DFT results

We ran HSE06 hybrid DFT on PaTm2Tl2S6 (space group C2/m) (remark: 4f levels left out) and found that its theoretical smallest direct gap is 2.02 eV.
We ran HSE06 hybrid DFT on SnGa4Sb2Te (space group I-42m) and found that its theoretical smallest direct gap is 0.79 eV and its theoretical band gap with SOC is 0.57 eV.
We ran HSE06 hybrid DFT on CoY2F8 (space group C2/m) and found that its theoretical smallest direct gap is 5.10 eV.
We ran GLLB-SC on rock-salt AgF (space group Fm-3m) (on the r2SCAN structure) and found that its theoretical smallest direct gap is 2.48 eV. As measured, AgF (Fm-3m) has a smallest direct gap of 4.63 eV (single crystal, direct transition at zone centre).
When ThNa6K2Te6 (space group R-3) is calculated with r2SCAN+rVV10, the theoretical smallest direct gap is 2.85 eV.
We ran HSE06 hybrid DFT on CuYTe2 (space group P3m1) and found that its theoretical smallest direct gap is 2.10 eV.
We ran r2SCAN+rVV10 on Rb4HgAs2 (space group R-3m) and found that its theoretical smallest direct gap is 1.02 eV and its theoretical band gap with SOC is 0.88 eV.
We ran HSE06 hybrid DFT on H6O2ZrF6 (space group C2/c) and found that its theoretical smallest direct gap is 8.68 eV and its theoretical band gap with SOC is 8.68 eV.